Calculated properties

Formula & Space group & Functional & Hyperbolic bandwidth [eV] & Average imaginary part of the interband relative permittivity (800–2500 nm) \\
\hline
Ca2YAu & P4mm & DFT (r2SCAN) & 0.00 & 36 \\
Mg3Au2Zn2 & Cmmm & DFT (r2SCAN) & 0.00 & 50 \\
niobium(II) sulfide (NbS) & P-6m2 & DFT (r2SCAN) & 0.00 & 22 \\
Ba$_3$Ta$_2$S$_7$ & Cmmm & r2SCAN+rVV10 & 0.33 & 5.7 \\
Pt$_2$CuSn & I4/mmm & DFT (r2SCAN) & 0.00 & 13 \\
Mg$_5$Rh$_6$Si & Cmmm & DFT (r2SCAN) & 0.00 & 24 \\
Sc6Ge2PTe3 & C2/m & DFT (r2SCAN) & 0.00 & 7.1 \\
HfTiPd & I4mm & DFT (r2SCAN) & 0.00 & 34 \\